DFT results

HSE run on lithium yttrium selenide LiYSe2 [R-3m, No. 166] finished: calculated E_g = 2.32 eV
G0W0 from HSE06 run on rubidium silver vanadium sulfide Rb2AgVS4 [Fddd, No. 70], start: HSE06 finished: smallest direct quasiparticle gap from G0W0 on top of HSE06 = 3.06 eV, smallest vertical gap relative to the band gap E_g, both from HSE06-based G₀W₀ = 0.14 eV